DFT results

At the r2SCAN with HSE06 band edges level, Y on Ba's site in Ba5Pt2O9 (P321) (site 2d at 1/3 2/3 0.25) shows a zero phonon line (hole capture at charge 0) of 2.34 eV, a relaxation energy (hole capture at charge 0) of 1.31 eV, a mean phonon energy (hole capture at charge 0) of 36 meV, a lower bound on the Huang Rhys factor (hole capture at charge 0) of 36.4, a classical barrier to nonradiative capture (hole capture at charge 0) of 0.20 eV and an emission peak if radiative (hole capture at charge 0) of 1.03 eV.

According to r2SCAN+rVV10 with HSE06 band edges, a sulfur-on-tungsten antisite defect in tungsten disulphide (P-6m2, no. 187) (2h position, fractional coordinates 1/3, 2/3, 0.32) (remark: further charges may be stable) has a zero phonon line (hole capture at charge -1) of 0.92 eV, a relaxation energy (hole capture at charge -1) of 0.04 eV, an emission peak if radiative (hole capture at charge -1) of 0.89 eV and an emission width at 300 K (hole capture at charge -1) of 0.10 eV.

According to r2SCAN with HSE06 band edges, a zinc vacancy defect in S3 Sr2 Zn1 (Pnma, no. 62) has a zero phonon line (electron capture at charge -1) of 2.20 eV, a relaxation energy (electron capture at charge -1) of 0.62 eV, a mean phonon energy (electron capture at charge -1) of 23 meV, a lower bound on the Huang Rhys factor (electron capture at charge -1) of 27.0, a classical barrier to nonradiative capture (electron capture at charge -1) of 1.02 eV and an emission peak if radiative (electron capture at charge -1) of 1.58 eV.

According to r2SCAN+rVV10 with HSE06 band edges, Ti vacancy in TiSnO3 (P21/m) (remark: further charges may be stable) has a zero phonon line (electron capture at charge 0) of 2.23 eV, a relaxation energy (electron capture at charge 0) of 1.17 eV, a mean phonon energy (electron capture at charge 0) of 42 meV, a classical barrier to nonradiative capture (electron capture at charge 0) of 0.24 eV, an emission peak if radiative (electron capture at charge 0) of 1.06 eV and an emission width at 300 K (electron capture at charge 0) of 0.64 eV.

At the r2SCAN+rVV10 with HSE06 band edges level, indium incorporated on the tin sublattice in SrSn<sub>2</sub>Cl<sub>6</sub>·5H<sub>2</sub>O (C2/c, no. 15) shows a zero phonon line (electron capture at charge 0) of 2.90 eV, a relaxation energy (electron capture at charge 0) of 1.39 eV, a mean phonon energy (electron capture at charge 0) of 40 meV, a lower bound on the Huang Rhys factor (electron capture at charge 0) of 34.8, a classical barrier to nonradiative capture (electron capture at charge 0) of 0.41 eV and an emission peak if radiative (electron capture at charge 0) of 1.51 eV.

According to r2SCAN+rVV10 with HSE06 band edges, C on Bi's site in Sr2MgBiSb (Cmc21) (remark: further charges may be stable) has a zero phonon line (electron capture at charge 0) of 0.83 eV, a relaxation energy (electron capture at charge 0) of 0.39 eV, a mean phonon energy (electron capture at charge 0) of 16 meV, a lower bound on the Huang Rhys factor (electron capture at charge 0) of 24.0, a classical barrier to nonradiative capture (electron capture at charge 0) of 0.13 eV and an emission peak if radiative (electron capture at charge 0) of 0.44 eV.

According to r2SCAN with HSE06 band edges, gallium incorporated on the tantalum sublattice in B-tantalum(V) oxide (remark: further charges may be stable) has a zero phonon line (electron capture at charge -1) of 3.46 eV, a relaxation energy (electron capture at charge -1) of 1.44 eV, a mean phonon energy (electron capture at charge -1) of 53 meV, a lower bound on the Huang Rhys factor (electron capture at charge -1) of 27.5, a classical barrier to nonradiative capture (electron capture at charge -1) of 0.70 eV and an emission peak if radiative (electron capture at charge -1) of 2.02 eV.

According to r2SCAN with HSE06 band edges, lithium incorporated on the zinc sublattice in zinkosite (anhydrous zinc sulfate) (remark: further charges may be stable; By its imaginary polar vibration the perfect crystal would distort at 0 K, and these numbers are for the undistorted form) has a zero phonon line (electron capture at charge 0) of 4.81 eV, a relaxation energy (electron capture at charge 0) of 1.74 eV, a mean phonon energy (electron capture at charge 0) of 85 meV, a classical barrier to nonradiative capture (electron capture at charge 0) of 1.35 eV, an emission peak if radiative (electron capture at charge 0) of 3.07 eV and an emission width at 300 K (electron capture at charge 0) of 0.94 eV.

According to r2SCAN with HSE06 band edges, a phosphorus vacancy defect in α-zinc diphosphide (P4<sub>3</sub>2<sub>1</sub>2, no. 96) (8b position, fractional coordinates 0.01, 0.02, 0.37) has a zero phonon line (hole capture at charge -1) of 1.37 eV, a relaxation energy (hole capture at charge -1) of 0.35 eV, a mean phonon energy (hole capture at charge -1) of 17 meV, a lower bound on the Huang Rhys factor (hole capture at charge -1) of 20.5, a classical barrier to nonradiative capture (hole capture at charge -1) of 0.73 eV and an emission peak if radiative (hole capture at charge -1) of 1.02 eV.

At the r2SCAN with HSE06 band edges level, Mg on Al's site in alpha-CaAlF5 (C2/c) (remark: further charges may be stable) shows a zero phonon line (electron capture at charge 0) of 6.35 eV, a relaxation energy (electron capture at charge 0) of 2.36 eV, a mean phonon energy (electron capture at charge 0) of 56 meV, a lower bound on the Huang Rhys factor (electron capture at charge 0) of 42.5, a classical barrier to nonradiative capture (electron capture at charge 0) of 1.69 eV and an emission peak if radiative (electron capture at charge 0) of 3.99 eV.

According to r2SCAN+rVV10 with HSE06 band edges, silver incorporated on the molybdenum sublattice in 2H-molybdenum(IV) sulfide has a zero phonon line (electron capture at charge 0) of 0.85 eV, a relaxation energy (electron capture at charge 0) of 0.05 eV, an emission peak if radiative (electron capture at charge 0) of 0.80 eV and an emission width at 300 K (electron capture at charge 0) of 0.12 eV.

According to r2SCAN with HSE06 band edges, a zinc vacancy defect in As1 P1 Si1 Zn1 (Cc, no. 9) (remark: further charges may be stable) has a zero phonon line (electron capture at charge +2) of 1.30 eV, a relaxation energy (electron capture at charge +2) of 0.24 eV, a mean phonon energy (electron capture at charge +2) of 31 meV, a lower bound on the Huang Rhys factor (electron capture at charge +2) of 7.7, a classical barrier to nonradiative capture (electron capture at charge +2) of 1.21 eV and an emission peak if radiative (electron capture at charge +2) of 1.07 eV.